DFT results

crystal	symmetry	case	method	remark	result	observed
zinc aluminate spinel	-	-	an independent-particle absorption spectrum (r2SCAN, shifted to HSE06's gap)	-	computed energy of the absorption threshold above the fundamental gap 0.01 eV; optical birefringence at 589 nm 0.000; refractive index at 589 nm 1.75	refractive index = 1.805 (spinel, at 589 nm)
triclinic copper(II) titanate (CuTiO3)	P-1, No. 2	gap: HSE06, wavelength: 193, thickness: 500	an independent-particle absorption spectrum (r2SCAN+U, shifted to HSE06's gap)	-	computed energy of the absorption threshold above the fundamental gap 0.20 eV; refractive index at 193 nm 2.18; optical birefringence at 193 nm 0.463	-
orthorhombic dysprosium sesquiselenide (Dy2Se3)	Pnma, No. 62	-	an independent-particle absorption spectrum (r2SCAN, shifted to G0W0's gap)	4f levels left out	computed energy of the absorption threshold above the fundamental gap 0.67 eV; optical birefringence at 589 nm 0.132; refractive index at 589 nm 3.10	-
KNaAuSb	Pmmn	-	an independent-particle absorption spectrum (r2SCAN+rVV10, shifted to HSE06's gap)	-	computed energy of the absorption threshold above the fundamental gap 0.36 eV; optical birefringence at 589 nm 2.204; refractive index at 589 nm 4.13	-